DFT results

La2CdN (Cmcm) by r2SCAN meta-GGA -> total moment μ_tot 0.00 μB per formula unit
Li4Ge2I7Br (Pm) by r2SCAN meta-GGA -> net magnetic moment 0.00 μB/formula unit
Zr4Os2C (Fd-3m) by r2SCAN meta-GGA -> magnetic moment per formula unit 0.00 μB
Ba7Ru3Nb4O21 (R3) by r2SCAN meta-GGA (remark: the magnetic order is undecided) -> total magnetic moment 2.00 μB/formula unit
Ta20N19 (R-3m) by r2SCAN meta-GGA -> magnetic moment per formula unit 0.00 μB
LaLuAu2O4 (C2/m) by HSE06 hybrid DFT -> magnetic moment per formula unit 0.00 μB
NdSBr (P21/c) by r²SCAN+rVV10 (remark: 4f moments left out) -> magnetic moment 0.00 μB/formula unit
La2O3 (P-4m2) by r2SCAN meta-GGA -> total spin moment 0.00 μB/formula unit